First-principles data

Y2MgO4 (Fd-3m) / DD-r2SCANH / theoretical band gap: 6.93 eV
Cu3RuCl2F6 (C2/m) / r2SCAN meta-GGA / magnetic moment: 0.25 μB per atom
ordered Sr0.2Ca0.8O (C2/m), +1.6% biaxial (001) strain at constant perpendicular cell length / r2SCAN meta-GGA / mean in-plane stress, positive in tension: 3.976 GPa
Al2InRhSc3Ge2 (Amm2) / r2SCAN meta-GGA / reflectance (450 nm): 50 % / reflectance (550 nm): 48 % / reflectance (633 nm): 48 % / reflectance (650 nm): 48 %
InAuSr2 (P4/mmm) / r2SCAN meta-GGA / shear modulus: 18.7 GPa / Young's modulus: 47.9 GPa / Poisson ratio: 0.28 / density: 6.63 g/cm³ / hydrostatic bulk modulus: 36.3 GPa / universal anisotropy index: 0.59
Zn2Ge3O8 (C2/m), p-type carriers / r2SCAN with spin–orbit coupling / highest power factor over relaxation time (300 K): 12 ×10¹⁰ W/(m K² s) / highest power factor over relaxation time (600 K): 22 ×10¹⁰ W/(m K² s) / highest power factor over relaxation time (900 K): 27 ×10¹⁰ W/(m K² s)
Fe8La21C12Sb7 (Fm-3m) / r2SCAN meta-GGA / mean Bader basin volume (La): 25.7 Å³ / mean Bader basin volume (Fe): 13.7 Å³ / mean Bader basin volume (C): 15.1 Å³ / mean Bader basin volume (Sb): 42.6 Å³
Be5La4B11O27F (P1) / r2SCAN+rVV10 / bulk modulus: 173 GPa